compound, space group, method, remark, result
Ag3NbSe4, P-42m, PBEsol, -, cell volume V (Z = 1) 197.8 Å³; volume per atom 24.72 Å³
tetragonal Sr2OTe, No. 129, r2SCAN, -, cell volume V (8 atoms) 218.1 Å³; volume per atom 27.26 Å³
monoclinic ordered Sc0.5In0.25Al0.25N, No. 6, PBEsol, -, cell volume V (8 atoms) 106.6 Å³; volume per atom 13.32 Å³
cubic Sr3Ca, No. 221, PBEsol, -, cell volume V 195.6 Å³; number of formula units Z 1; volume per atom 48.91 Å³
monoclinic SnBr2, No. 12, vdW-DF-cx, -, cell volume V (18 atoms) 556.6 Å³
orthorhombic NbWNi6, No. 25, r2SCAN, -, cell volume V (8 atoms) 94.32 Å³; volume per atom 11.79 Å³
Sr2SnCl8, C2/m, revTPSS, -, cell volume V (22 atoms) 632.9 Å³
Na2TaNbO6, P4/m, PET-OMAD-S (machine-learned potential), -, cell volume V (10 atoms) 119.0 Å³
rock-salt GaN, No. 225, WC, -, cell volume V 75.69 Å³; number of formula units Z 4; volume per atom 9.462 Å³
tetragonal RbHoSe4, No. 125, r²SCAN+rVV10, -, cell volume V (Z = 2) 328.7 Å³; volume per atom 27.39 Å³
trigonal ZrMo2SiC4, No. 156, PBEsol, -, cell volume V (8 atoms) 101.2 Å³; volume per atom 12.65 Å³
trigonal Sn2PbSeTe2, No. 156, PBE, -, cell volume V (Z = 1) 190.7 Å³; volume per atom 31.79 Å³
MnCo4, I4/m, r2SCAN, doubtful, cell volume V 114.5 Å³; number of formula units Z 2; volume per atom 11.45 Å³
monoclinic ordered Ga0.25In0.75Sb0.25P0.5As0.25, No. 8, PBEsol, -, cell volume V 859.1 Å³; number of atoms in the cell 32; volume per atom 26.85 Å³
orthorhombic HgSO4, No. 31, RPBE, it relaxed far from the starting structure, cell volume V (12 atoms) 219.5 Å³
InGaAlSb3, Cm, PBEsol, -, cell volume V (Z = 2) 367.6 Å³
rock-salt PbSe, -, r2SCAN, -, cell volume V 235.9 Å³; number of formula units Z 4; volume per atom 29.49 Å³
tetragonal Y3Ag2Al, No. 123, r2SCAN, -, cell volume V 142.4 Å³; number of formula units Z 1; volume per atom 23.74 Å³
rhombohedral Pt8PTe7, No. 160, r2SCAN, -, "cell volume V (hexagonal axes, 48 atoms) 1122 Å³; volume per atom 23.38 Å³"
Zn2ScAlSeS4, R3m, optB86b-vdW, -, cell volume V (hexagonal axes) 559.7 Å³; number of formula units Z 3; volume per atom 20.73 Å³
orthorhombic Rb3AuBr2, No. 71, PBEsol, -, cell volume V (Z = 2) 483.8 Å³; volume per atom 40.31 Å³
Y2Rh3IrSi4, P-4m2, r2SCAN, -, cell volume V (Z = 1) 164.2 Å³
rock-salt HfN, No. 225, LAK, -, cell volume V 93.90 Å³; number of atoms in the cell 8
tetragonal FeCo8Se4S4, No. 139, PET-OMat-S (machine-learned potential), -, cell volume V (34 atoms) 513.8 Å³; volume per atom 15.11 Å³
HfV26C27, Fm-3m, r2SCAN, -, cell volume V 1953 Å³; number of atoms in the cell 216
orthorhombic LiInSn2O6, No. 25, PBEsol, -, cell volume V (Z = 1) 137.8 Å³
C20H12ClFO2S, P-1, r²SCAN+rVV10, -, cell volume V (74 atoms) 767.4 Å³; volume per atom 10.37 Å³
hexagonal InTaSe2, No. 187, r²SCAN+rVV10, -, cell volume V 93.40 Å³; number of formula units Z 1
cubic AlB3N4, No. 215, vdW-DF, -, cell volume V (8 atoms) 57.95 Å³; volume per atom 7.244 Å³
monoclinic Ge3Si3C2, No. 6, GFN1-xTB (tight binding), -, cell volume V 143.9 Å³; number of formula units Z 1
orthorhombic V6CrOs4Ru, No. 44, r2SCAN, -, cell volume V 318.4 Å³; number of atoms in the cell 24
triclinic Hg4SeTe2S, No. 1, PBEsol, -, cell volume V 246.4 Å³; number of formula units Z 1